First-principles data

| Crystal | Symmetry | Case | Functional | Remark | Result |
|---|---|---|---|---|---|
| amorphous 58.2SiO₂–26.2Y₂O₃–10.6Sc₂O₃–5Al₂O₃ (mol%) | - | - | a learned potential | - | density 3.740 g/cm3; total atomic number density 75.866 atoms/nm³; coordination number averaged over all cations 5.288 |
| Ti₂Fe (001) surface | #139 | t_film = 9.4 Å | r2SCAN+SOC | doubtful | electron work function 3.74 eV |
| FrPdF₃ | #221 | - | r2SCAN shifted to the HSE06 gap | - | direct absorption edge (α = 10 μm⁻¹) 4.06 eV; direct absorption coefficient at 589 nm 0.00 per μm; limiting efficiency of a 0.5-micrometre-thick solar cell based on the direct absorption spectrum 0.0 % |
| BaGa₂Sb₂O₇ | #155 | - | r2SCAN shifted to the HSE06 gap | - | ordinary refractive index at 589 nm 1.91; index of refraction along c at a wavelength of 589 nm 1.82 |
| Zn₂GaPN₄ | #82 | - | PBEsol | - | lowest zone-center optical phonon frequency (negative if imaginary) 169.1 1/cm; ε∞ (isotropic average) 5.568; n∞ (orientational average) 2.360; optical birefringence (extraordinary minus ordinary) -0.014 |
| parawollastonite (CaSiO₃) | #14 | missing Ca atom, reduced coordinates (0.03, 0.12, 0.25), position 4e | r2SCAN with HSE06 band edges | - | (2+/1+) CTL above the VBM 0.83 eV; (2+/1+) CTL below the CBM 5.88 eV; (1-/2-) CTL above the VBM 2.51 eV; (1-/2-) CTL below the CBM 4.20 eV |
| SnGe7Te8 | Pm | neutral Te vacancy (site 3 of 6), 32-atom cell, from the pure elements | PBEsol | - | defect formation enthalpy ΔHf 1.95 eV |
| Sn3S5Se | - | sheet | HSE06 | - | calculated largest energy gap near the Fermi level 2.267 eV; calculated energy gap between occupied and unoccupied states 2.267 eV |
| SrCa₂Te₃ | #71 | electrons as charge carriers | r2SCAN+SOC | - | thermoelectric power at 300 K and a carrier density of 1e+18 cm⁻³ -485 μV/K; thermoelectric power at 300 K and a carrier density of 1e+19 cm⁻³ -290 μV/K; thermoelectric power at 300 K and a carrier density of 1e+20 cm⁻³ -117 μV/K; thermoelectric power at 300 K and a carrier density of 1e+21 cm⁻³ -30 μV/K |
| NaGeSb | #160 | - | PBEsol | - | elastic stiffness coefficient c44 11.41 GPa; Poisson's ratio (Hill) 0.263; polycrystalline longitudinal sound velocity 3.464 km s⁻¹; S-wave velocity of the polycrystalline material 1.965 km s⁻¹; Debye temperature from elastic wave velocities 215.5 K |
| Sb4Te3 | R-3m | - | r2SCAN+D4 | - | magnetic moment per atom 0.00 Bohr magnetons per atom |
| FrAmNb₂O₇ | #26 | - | r²SCAN | - | average Bader volume of Fr 35.8 Å3; average Bader volume of Am 16.5 Å3; average Bader volume of Nb 9.4 Å3; average Bader volume of O 14.2 Å3 |
| SnP₄ | #14 | electrons as charge carriers | r2SCAN+SOC | The undoped crystal's own electrons and holes change the coefficient by 10 μV/K or more up to 10²¹ per cm³ at 300 K, up to 10²¹ at 600 K and up to 10²¹ at 900 K, and the second set's often at heavier doping and lower temperature too. Those values hang on the overlap, and on giving electrons and holes the same relaxation time. r2SCAN can close a real gap. HSE06 gives these bands no gap | thermoelectric power at 600 K and a carrier density of 1e+18 cm⁻³ -20 μV/K; thermoelectric power at 600 K and a carrier density of 1e+19 cm⁻³ -21 μV/K; thermoelectric power at 600 K and a carrier density of 1e+20 cm⁻³ -29 μV/K; thermoelectric power at 600 K and a carrier density of 1e+21 cm⁻³ -63 μV/K |
| Fe2Ti3W(PO4)6 | P1 | - | r2SCAN+U | - | elastic stiffness constant C24 -0.1 GPa; elastic stiffness constant C25 -4.0 GPa; elastic stiffness constant C26 -20.4 GPa; elastic stiffness constant C34 -15.1 GPa; elastic stiffness constant C35 -10.4 GPa; elastic stiffness constant C36 -8.7 GPa |
| CuGaSnS₄ | #82 | - | r²SCAN | - | mean Bader charge on copper atoms 0.54 e; mean Bader charge on gallium atoms 1.30 e; mean Bader charge on tin atoms 1.56 e; mean Bader charge on sulfur atoms -0.85 e |
| CoTh₃Te₂ (021) surface | #12 | treated as non-magnetic | r²SCAN | - | surface energy σ 0.95 J m-2 |